DFT results

hafnium cobalt nitride (Hf₃CoN) (Cmcm) / r2SCAN+rVV10 / volume of the unit cell (20 atoms): 306.6 Å³
hafnium ruthenium iridium oxide (HfRu₂IrO₈) (C2/m) / DFT (LDA) / conventional cell volume: 256.5 Å³ / number of formula units Z: 2 / volume per atom: 10.69 Å³
barium indium oxide (Ba₂In₂O₅) (C2/m) / DFT-r2SCAN / conventional cell volume: 309.3 Å³ / number of atoms in the cell: 18 / volume per atom: 17.18 Å³
intermetallic ZnPt₂In (Cmcm) / DFT-r2SCAN / unit-cell volume (Z = 4): 255.8 Å³
NaBaPtH3 (P63/mmc) / DFT-r2SCAN / unit cell volume (12 atoms): 196.8 Å³
intermetallic CaAuAg (Imm2) / DFT-HSE06 / cell volume: 279.1 Å³ / number of atoms in the cell: 12 / volume per atom: 23.26 Å³
L12 LaPb₃ / DFT-r2SCAN / unit-cell volume: 121.1 Å³ / number of formula units Z: 1
yttrium scandium indium nitride (Y₂ScInN₄) (I4/mmm) / DFT-PBEsol / volume of the conventional unit cell (16 atoms): 210.8 Å³
intermetallic HfCoAl₃ (Pnma) / DFT-r2SCAN / cell volume V (Z = 4): 311.4 Å³
CsCl-type CsBr (Pm3̄m) / r2SCAN-L / cell volume V (2 atoms): 79.66 Å³ / volume per atom: 39.83 Å³
intermetallic MgHfRh₄Zn₂ (P4/mmm) / GAM / unit cell volume (8 atoms): 121.4 Å³
La₂NBi (P4/nmm) / SevenNet-0 (machine-learned potential) / conventional cell volume (8 atoms): 224.7 Å³ / volume per atom: 28.09 Å³
Ag2Cu (P63/mmc) / TPSS / unit-cell volume: 92.12 Å³ / number of formula units Z: 2 / volume per atom: 15.35 Å³
potassium gold oxide (KAuO) (I4/mmm) / r2SCAN+rVV10 / unit cell volume (Z = 8): 505.1 Å³ / volume per atom: 21.05 Å³
ZnAlBS₄ (I4̄) / DFT (LDA) / unit cell volume (14 atoms): 248.9 Å³ / volume per atom: 17.78 Å³
indium gold oxide (In₃Au₅O₄) (Cm) / rev-vdW-DF2 / unit cell volume (Z = 2): 466.1 Å³
cubic antiperovskite Sr₃SnO / DFT-PBE / unit cell volume (Z = 1): 138.5 Å³ / volume per atom: 27.69 Å³
strontium lanthanum oxide (Sr₂La₂O₅) (Cmce) / DFT-HSE06 / cell volume V: 571.3 Å³ / number of formula units Z: 4 / volume per atom: 15.87 Å³
Zr3TaNi2 (Fmm2) / DFT-r2SCAN / cell volume V (24 atoms): 418.3 Å³
Sr3Ta2TiO9 (P-3m1) / DFT-HSE06 / unit-cell volume (Z = 1): 190.2 Å³
La₂Co₂Ge₂N (C2/m) / SevenNet-0 (machine-learned potential) / cell volume (Z = 2): 256.3 Å³
hafnium titanium nitride (HfTi₂N₂) (Immm) / DFT-PBEsol / cell volume V (10 atoms): 120.8 Å³ / volume per atom: 12.08 Å³
scandium copper indium oxide (ScCu₂InO₄) (P3̄m1) / DFT-PBEsol / conventional cell volume: 105.1 Å³ / number of formula units Z: 1
alpha-AlF3 (R-3c) / PET-OMat-S (machine-learned potential) / unit-cell volume (hexagonal axes, 24 atoms): 277.8 Å³ / volume per atom: 11.57 Å³